At the DFT (r2SCAN) level, Mg2InSbN4 (Pmn21) shows a band-gap shift per unit pressure of 32.9 meV/GPa, a calculated dE_g/d ln V of -4.31 eV, a calculated slope of the minimum direct gap vs. ln(V/V_0) of -4.31 eV and an inverse volume compressibility of 131 GPa.
At the r²SCAN shifted to the HSE06 gap level, monazite-type lead(II) chromate shows a n(589 nm, E ⊥ ab) of 2.38, a refractive index along the b axis at 589 nm of 2.41 and a refractive index along the a axis at 589 nm of 2.63. In experiments on PbCrO4 (P21/c), the refractive index is 2.36 (crocoite, at 589 nm, single value).
At the hybrid DFT (HSE06) level, a silicon dicarbodiimide(1 0 0) slab (Pn-3m, No. 224) (half a plane of Si termination above 2 N, from the bulk band edges) shows a surface electron affinity χ of 2.72 eV.
At the r²SCAN+U level, sodium nickel orthophosphate (Fdd2, No. 43) shows a largest altermagnetic splitting between spin-up and spin-down bands of 0.33 eV, a mean altermagnetic spin-splitting energy ⟨ΔE⟩ of 0.042 eV and a stabilization energy of the best altermagnetic state over the best non-altermagnetic state of 0.4 meV per magnetic atom.